NaAg2ScCl6 [R3] was studied in PBEsol, where its volume of the unit cell (hexagonal axes, 30 atoms) equals 696.2 Å³.
WO3 [P6/m] was studied in PBEsol, where its volume of the unit cell equals 342.5 Å³ and its number of formula units Z equals 6.
Within r2SCAN, HfTiN [C2/m] is found to have a volume of the unit cell (12 atoms) of 168.8 Å³.
BaSrW2O8 [I-4m2] was studied in SevenNet-l3i5 (machine-learned potential), where its unit-cell volume equals 455.6 Å³ and its number of atoms in the cell equals 24.